{"formula": "monoclinic Cu1 O7 P2 Pd1", "sg": "C2/c", "case": "at 600 K", "xc": "r²SCAN", "lattice thermal conductivity along the a axis [W/mK]": 3.0, "lattice thermal conductivity along the b axis [W/mK]": 1.8, "lattice part of the thermal conductivity along c [W/mK]": 2.4}
{"formula": "trigonal Ni3 P2 Se8", "sg": "P-3m1", "case": "at 300 K", "xc": "r²SCAN+rVV10", "lattice thermal conductivity along the a axis [W/mK]": 1.9, "lattice thermal conductivity along the b axis [W/mK]": 1.9, "lattice part of the thermal conductivity along c [W/mK]": 1.4}